First-principles data

Ca3Mg2Cu2As4(10-12) slab in P-3m1, terminated by a half-occupied layer of Ca, with Cu beneath, from the bulk band edges by HSE -> surface electron affinity (EA) 2.03 eV
Cd4BeSe5(110) slab in I-4, terminated by a half-occupied layer of Se, with Cd beneath, from the bulk band edges by HSE -> surface electron affinity (EA) 3.90 eV
BaGe7P12(11-20) slab in R-3, Ge-terminated, with P beneath, from the bulk band edges by HSE -> surface electron affinity (EA) 3.45 eV
BiCo2BP2O10 in P21/m, (010) surface, ending in half a plane of O over half a plane of O, P, Co, O, O, BiBO2, O, O, Co, P and 2 O, from the bulk band edges by r2SCAN+U -> surface electron affinity (EA) 5.27 eV
AgCuAl2S4(103) slab in I-42m, terminated by a half-occupied layer of Ag, with S beneath, from the bulk band edges by HSE -> surface electron affinity (EA) 3.44 eV
HgP2(100) slab in P4_32_12, slab thickness = 7.9 Å by HSE -> surface electron affinity (EA) 4.65 eV
Ag2Al2Te3Se(110) slab in C2, Ag-terminated, with Te beneath, from the bulk band edges by r2SCAN+rVV10 -> surface electron affinity (EA) 3.76 eV
TlAgSe(100) slab in Pnma, terminated by a half-occupied layer of Tl, with AgSe, AgSe and 2 Tl beneath, from the bulk band edges by r²SCAN -> surface electron affinity (EA) 3.22 eV
Sr2YSbO6(11-20) slab in R-3, O-terminated, with O and O beneath, from the bulk band edges by r²SCAN -> surface electron affinity (EA) 1.67 eV
neodymium perchlorate(10-10) slab in P6_3/m, terminated by a half-occupied layer of O, with a half-occupied layer of O and Cl beneath, from the bulk band edges by HSE (remark: 4f levels left out) -> surface electron affinity (EA) 3.21 eV
Nd3CuSnS7(11-20) slab in P6_3, terminated by a half-occupied layer of Cu2Sn2S2, with 2 S beneath, from the bulk band edges by r²SCAN (remark: 4f levels left out) -> surface electron affinity (EA) 3.67 eV
Ga2AlN2P in Imm2, (100) surface, 10.2 Å film by r2SCAN+SOC -> surface electron affinity (EA) 3.60 eV